## Be substituting for Ga at the Au(001)/GaAs(001) interface, 1.56×10¹⁴ cm⁻²
r2SCAN results
remark: a nearly equal site gives another shift; the reference site may not be converged; an idealized interface; this method failed its lab check on Si and Ge
interface segregation energy with respect to a bulk-like site in GaAs: -0.39 eV

## interfacial B_Ge or B_Si defect in the Si$_{0.75}$Ge$_{0.25}$/Si(110) heterostructure, 1.19×10¹⁴ cm⁻²
r2SCAN results
remark: the alloy is an ordered stand-in
ΔE$_{seg}$ (bulk Si → interface): -0.12 eV
interface segregation energy with respect to a bulk-like site in Si$_{0.75}$Ge$_{0.25}$: 0.03 eV
impurity energy in bulk Si$_{0.75}$Ge$_{0.25}$ relative to bulk silicon: -0.15 eV

## oxygen occupying the arsenic site at the boundary between the Al$_{0.25}$Ga$_{0.75}$As layer and the underlying GaAs(001), 1.56×10¹⁴ cm⁻²
HSE06 results
interface segregation energy with respect to a bulk-like site in GaAs: -0.53 eV
interface segregation energy with respect to a bulk-like site in Al$_{0.25}$Ga$_{0.75}$As: -0.01 eV
site-energy difference ΔE (Al$_{0.25}$Ga$_{0.75}$As interior − GaAs interior): -0.52 eV